DFT results

We ran r2SCAN on B2 InRh (-1.6% biaxial strain in the (110) plane) and found that its lowest zone-centre optic mode frequency (negative when imaginary) is 166.9 1/cm.
When MgZn4Se2Te3 in R3m (-2% uniaxial strain along [1-100]) is calculated with PBEsol, the lowest zone-centre optic mode frequency (negative when imaginary) is 25.10 1/cm.
When orthorhombic Ca2PtSn in Cmc21, No. 36 is calculated with MACE-MPA-0 (machine-learned potential), the lowest zone-centre optic mode frequency (negative when imaginary) is 54.04 1/cm.
When monoclinic Nb4Pd in C2/m, No. 12 is calculated with r2SCAN, the lowest zone-centre optic mode frequency (negative when imaginary) is 79.44 1/cm.